First-principles data

Calculations on tetragonal Sc₂NbNi₉ in P4/mmm, no. 123 with r²SCAN yield a bulk modulus (K) of 181 GPa.
Calculations on an orthorhombic CoBe₂(0 1 1) slab in Cmcm, no. 63 (spin-paired calculation) with r²SCAN yield a surface energy per unit area of 2.76 J/m2.
With r²SCAN, we obtain for trigonal Cs₃TlMo₂O₈ in P-3m1, no. 164 an energy above hull (E_hull) of 3 meV/atom, an E_coh of 4.86 eV per atom, a volumetric mass density of 4.91 g/cc and an energy of formation including the spin-orbit interaction of -2.121 eV per atom.
Calculations on Ra2GdAg5S6 in C2/m with HSE yield a theoretical direct band gap of 2.30 eV and a theoretical Eg (with SOC) of 2.29 eV.
Calculations on Ga4NP2As in R3m with GGA-PBEsol yield a formation energy from the elements of -0.22 eV per atom.
Calculations on interstitial Br in amorphous Al2O3 with HSE (remark: this method missed its lab check; a learned potential made the glass; only 2 of 6 sites gave a value) yield a standard deviation of the vertical -1 → 0 trap level above the valence band edge, taken over sites of 0.01 eV.
Calculations on Y3RuAl3Sn2 in P-62m with r²SCAN (remark: doubtful) yield a ρab (phonon-limited, 300 K) of 103.2 μΩ-cm, a c-axis ρe-ph at 300 K of 100.3 μΩ-cm, an electron-phonon coupling constant λ of 0.224 and an electronic mean free path ℓ at 300 K of 7.106 nm.
Calculations on orthorhombic Pr₃BiO₇ in Cmcm, no. 63 with r²SCAN yield an energy offset between the first and second valence bands of 0.00 eV.
With HSE, we obtain for triclinic ZnGa₂Te₂S₂ in P1, no. 1 a theoretical direct band gap of 2.39 eV, a theoretical Eg (with SOC) of 2.29 eV and a theoretical lowest direct bandgap including spin-orbit interaction of 2.29 eV.
With r2SCAN+rVV10, we obtain for monoclinic C₁₂H₁₈CuN₄O₄ in P2₁, no. 4 an energy above hull (E_hull) of 167 meV/atom, an E_coh of 4.64 eV per atom and a volumetric mass density of 1.75 g/cc.
With r2SCAN with HSE06 band edges, we obtain for a Cu vacancy (V_Cu) in orthorhombic AgCu₂PS₄ in Pmn2₁, no. 31 (under the most favorable growth conditions for the defect) an E_f(q = 0, EF = E_VBM) of 0.40 eV and an E_f(q = -1, EF = E_VBM) of 0.51 eV.
With r²SCAN, we obtain for tetragonal Ca₂Rh₅Ga₂Sn in P4/mbm, no. 127 a Vzz at the Ca nucleus of 2.76 ×10²¹ V/m², a ηQ(Ca) of 0.93, an unsigned quadrupole coupling constant (QCC) of Ca of 2.72 MHz, a max. NQR freq. (Ca) of 0.530 MHz, a Vzz at the Ga nucleus of 0.84 ×10²¹ V/m² and a ηQ(Ga) of 0.35.
With r²SCAN, we obtain for AlB2-type TaB₂ a number of 5d electrons per tantalum atom in filled states of 4.0, a centre of gravity of the occupied Ta 5d states with respect to the Fermi energy of -5.05 eV, a number of 2p electrons per boron atom in filled states of 2.5 and a centre of gravity of the occupied B 2p states with respect to the Fermi energy of -6.86 eV.
Calculations on ScZn2Ge in P4/mmm with r²SCAN yield a C_abs/V of a small sphere in water (400–700 nm) of 12 μm²/μm³ and a C_abs/V of a small sphere in water (700–1350 nm) of 4.5 μm²/μm³.
Calculations on orthorhombic PbBi₂Nb₂O₉ (elements: metals) with r²SCAN yield a minimum swap energy ΔE_swap over pairs of unlike atoms of 0.20 eV.
Calculations on orthorhombic MnVO₄ in Cmcm, no. 63 with r2SCAN+U yield a number of 3d electrons per manganese atom in filled states of 4.8, a normalized first moment of the occupied Mn 3d projected density of states about the VBM of -4.16 eV, a number of 3d electrons per vanadium atom in filled states of 2.9, a normalized first moment of the occupied V 3d projected density of states about the VBM of -4.40 eV, a number of 2p electrons per oxygen atom in filled states of 4.9 and a normalized first moment of the occupied O 2p projected density of states about the VBM of -3.62 eV.
Calculations on NiV2S4 in C2/m with r²SCAN yield an ωp of 1.15 eV, a Fermi velocity vF (rms) of 1.97 ×10⁵ m/s, an electrical resistivity times electron MFP of 76.2 ×10⁻¹⁶ Ω m², a smallest principal plasma frequency of 0.77 eV, a max. plasma freq. of 1.62 eV and a resistivity × MFP along the best axis of 39.3 ×10⁻¹⁶ Ω m².
With r2SCAN+U+rVV10, we obtain for monoclinic KCuPuBr₆ in C2/c, no. 15 a dNN(Cu–Br) of 2.52 Å, a dNN(Pu–Br) of 2.78 Å and a dNN(K–Br) of 3.20 Å.
With DFT-LDA, we obtain for trigonal Zr₃S₃Se₂Te in P3m1, no. 156 a lowest optical phonon frequency at Γ (imaginary shown as negative) of 24.65 cm-1.
Calculations on MnS3O9 in Cc with r2SCAN+U yield a largest magnetic moment from the spin density integrated over an atomic sphere of 4.23 μ_B, an avg. spin splitting (VBM − 1 eV to VBM) of 0.020 eV, an avg. spin splitting (CBM to CBM + 1 eV) of 0.015 eV and a total energy of the lowest non-AM ordering minus that of the lowest AM ordering of 0.6 meV per magnetic atom.
Calculations on the (110) surface of LiCaBi in F-43m with r²SCAN yield a surface energy per unit area of 0.51 J/m2.
With r2SCAN+rVV10, we obtain for monoclinic SrY₂HfSe₆ in C2/m, no. 12 a shear elastic modulus of 20 GPa and a tensile modulus of 51 GPa.
With r²SCAN, we obtain for a monoclinic Ti₅O₂(2 2 -1) slab in C2/c, no. 15 a vacuum work function of 3.88 eV.
Calculations on Nd2PdPb in I4/mcm with r²SCAN yield a volumetric mass density of 8.90 g/cc, an energy above the lowest-energy combination of other phases of 72 meV/atom and an electronic DOS g(EF) of 0.70 per eV per atom.